{"compound": "TlPbPO4", "space_group": "P21/m", "method": "r²SCAN+rVV10", "nearest-neighbour bond length d(P–O) [Å]": 1.53, "nearest-neighbour bond length d(Pb–O) [Å]": 2.35, "nearest-neighbour bond length d(Tl–O) [Å]": 2.74}
{"compound": "CsAg5Cl8", "space_group": "P-1", "method": "r²SCAN+rVV10", "nearest-neighbour bond length d(Ag–Cl) [Å]": 2.50, "nearest-neighbour bond length d(Cs–Cl) [Å]": 3.53}
{"compound": "monoclinic Ce2PaUN4 (cerium protactinium uranium nitride)", "space_group": "P2/m", "method": "DFT-r2SCAN", "nearest-neighbour bond length d(Pa–N) [Å]": 2.40, "nearest-neighbour bond length d(U–N) [Å]": 2.41, "nearest-neighbour bond length d(Ce–N) [Å]": 2.59}
{"compound": "trigonal ordered Sc4.5Al1.5N", "space_group": "P-3m1", "method": "DFT-r2SCAN", "nearest-neighbour bond length d(Sc–N) [Å]": 2.19, "nearest-neighbour bond length d(Sc–Al) [Å]": 3.12}